Simulation summary

GGA-PBEsol gives VNb$_2$CN$_2$ [P$\bar{6}$m2] a resistivity times mean free path, ρλ (along c) of 57.97 10⁻¹⁶ Ω m², a Poisson's ratio (Hill average) of 0.245, a longitudinal speed of sound in a polycrystal of 8.740 km/s, a transverse speed of sound in a polycrystal of 5.080 km/s and an elastic Debye temperature of 775.7 K. vdW-DF-C09 predicts that LuLaTe$_6$ [Amm2] (under uniaxial strain of -1.2% in the [100] direction) has a density of states within about 0.2 eV of the Fermi level of 0.251 states/eV per atom. r²SCAN gives WMo$_2$Te$_2$O$_{15}$ [P1] an electronic permittivity of 6.14, a lowest optical vibration of 46 cm⁻¹, a highest vibration at Γ, with the longitudinal shift of 1021 cm⁻¹, a largest principal Born charge of Mo of 10.26 e and a largest principal refractive index of 2.53. GGA-PBE predicts that Ba$_2$AuBi [Fm$\bar{3}$m] has a net moment of 0.00 μB per atom.